Computed values

## Hf4Nb2Fe7 (R-3m)
r2SCAN results
bulk modulus: 149 GPa

## Al4AuCu (P4/mmm)
r2SCAN results
volume: 16.9 Å³ per atom

## HfMnAl5 (P4/mmm)
r2SCAN results
field gradient Vzz (Hf): -13.3 ×10²¹ V/m²
field gradient's asymmetry (Hf): 0.00
quadrupole coupling size (Hf): 1085 MHz
highest NQR line (Hf): 233 MHz
field gradient Vzz (Mn): 2.43 ×10²¹ V/m²
field gradient's asymmetry (Mn): 0.00

## GaY2SbO7 (Imma)
r2SCAN results
hole mass (along a): 0.85 m_e
hole mass (along b): 2.1 m_e
hole mass (along c): 4.5 m_e

## Y3RhZn8 (R3m)
r2SCAN results
mean Bader basin volume (Y): 15.9 Å³
mean Bader basin volume (Rh): 22.5 Å³
mean Bader basin volume (Zn): 17.3 Å³

## Ag20Ge10OS20(1-10) slab (P-1)
r2SCAN results
surface ionization energy: 4.71 eV

## Bi2In6Ti15As (Fmmm)
r2SCAN results
volume: 18.3 Å³ per atom

## corundum-type Lu2S3, T/K = 600
r2SCAN results
lattice thermal conductivity within one 100 nm grain (a): 1.8 W/(m K)
lattice thermal conductivity within one 100 nm grain (b): 1.8 W/(m K)
lattice thermal conductivity within one 100 nm grain (c): 2.1 W/(m K)

## PbKIF2 (Cmcm)
r2SCAN results
energy above hull: 0.0 meV/atom
cohesive energy: 3.59 eV/atom
density: 5.47 g/cm³
formation energy with spin-orbit coupling: -2.177 eV/atom

## Pb2CrO7Te (P21/c)
r2SCAN results
hole mass (at 10° from a): 0.88 m_e
hole mass (at 10° from the normal to the ab plane): 2.5 m_e
hole mass (along b): 3.2 m_e

## PaLaC2(10-17) slab (R-3m)
r2SCAN results
work function: 2.16 eV

## zinc blende BeSe, (111) plane strained biaxially by -1.2%
LAK results
volume: 17.2 Å³ per atom

## w-AlN, W in an interstitial position
HSE06 results
remark: further charges may be stable
transition level above valence band (+4/+3): 1.13 eV
transition level below conduction band (+4/+3): 4.47 eV
transition level above valence band (+2/+1): 2.94 eV
transition level below conduction band (+2/+1): 2.66 eV

## Ir4TaSc3 (I4/mmm)
r2SCAN results
electrons per atom (filled shells, Sc 3d): 1.9
band centre from the Fermi level (filled shells, Sc 3d): -3.33 eV
electrons per atom (filled shells, Ta 5d): 3.8
band centre from the Fermi level (filled shells, Ta 5d): -3.88 eV
electrons per atom (filled shells, Ir 5d): 8.0
band centre from the Fermi level (filled shells, Ir 5d): -3.49 eV

## NbC(100)–1L-α-In2Se3 (tetrahedral In down) interface
r²SCAN+rVV10 with HSE06 band edges results
remark: this method failed a lab check: a barrier's change between two contacts, against spectra
electron barrier: -0.005 eV
hole barrier: 1.543 eV

## GaNaH4 (Cmcm)
r2SCAN results
bulk modulus: 16 GPa